DFT results

[PET-OMat-S (machine-learned potential)] VAu4 (C2/m), -0.8% (001) biaxial strain: E(ε) − E(0) = 0.930 meV atom⁻¹, average in-plane stress (tensile positive) = -1.100 GPa
[BEEF-vdW] UNi2B2C (I4/mmm), uniaxial strain ∥ [110]: +1.5%: density of states within about 0.4 eV of the Fermi energy = 0.957 states/eV per atom, maximum atom-resolved spin moment = 1.552 μB
[r2SCAN+D3(BJ)] CBrN (I4mm): average electron effective mass = 0.74 m0
[r2SCAN meta-GGA] Sr2YNi9 (R-3m): zz component of the Sr electric-field-gradient tensor in its principal axis system = -2.58 ×10²¹ V/m², EFG asymmetry (Sr) = 0.00, Sr quadrupolar coupling magnitude = 19.1 MHz, highest Sr NQR frequency = 3.18 MHz, zz component of the Y electric-field-gradient tensor in its principal axis system = 8.43 ×10²¹ V/m², EFG asymmetry (Y) = 0.00
[DFT (PBEsol)] Pb4ZnSe2Te3 (I4mm): formation energy per atom = -0.34 eV atom⁻¹
[r2SCAN with HSE06 band edges] Cu2In2TeS3 (C2), In-on-Cu antisite (InCu) (remark: further charges may be stable): zero-phonon line for hole capture in charge state 0 = 0.70 eV, relaxation energy for hole capture in charge state 0 = 0.22 eV, ⟨ħω⟩ (h⁺ capture, initial q = 0) = 18 meV, lower bound on the HR factor for hole capture at charge 0 = 12.3, classical hole capture barrier (q = 0) = 0.27 eV, photoluminescence peak energy for radiative recombination of a valence-band hole with the defect in charge state 0 = 0.48 eV
[r2SCAN+SOC] BaMg2Sn2 (P4/nmm) (remark: The undoped crystal's own electrons and holes change the coefficient by 10 μV/K or more up to 10²¹ per cm³ at 300 K, up to 10²¹ at 600 K and up to 10²¹ at 900 K, and the second set's often at heavier doping and lower temperature too. Those values, of which some even have their sign reversed, hang on the overlap, and on giving electrons and holes the same relaxation time. r2SCAN can close a real gap. HSE06 gives these bands no gap): intrinsic electron or hole concentration at room temperature = 6.7e+20 per cm³, intrinsic electron or hole concentration at 600 K = 6.7e+20 per cm³, intrinsic electron or hole concentration at 900 K = 7e+20 per cm³
[PET-MAD-S 1.6+D3(BJ) (machine-learned potential)] Ga8P4As3Sb (P3m1): lowest Γ-point phonon frequency excluding acoustic modes (imaginary reported as negative) = 31.00 cm^-1
[DFT-LDA] Na2AgTlF6 (R3), -3% (11-20) biaxial strain: average electron effective mass = 0.57 m0
[HSE06 hybrid DFT] Zn3IrSn8 (Pm-3m): lowest Γ-point phonon frequency excluding acoustic modes (imaginary reported as negative) = 48.77 cm^-1
[r2SCAN+rVV10] C15H20N2O (Cc): minimum H–O interatomic distance = 1.03 Å, minimum C–H interatomic distance = 1.08 Å, minimum C–O interatomic distance = 1.32 Å, minimum C–N interatomic distance = 1.34 Å, smallest carbon–carbon separation d_min = 1.38 Å
[r2SCAN meta-GGA] SiPN3 (P21): max. EO coefficient rij = 1.00 pm/V, maximum n³r = 7.66 pm/V, maximum n³r/ε with ε along the applied field = 0.97 pm/V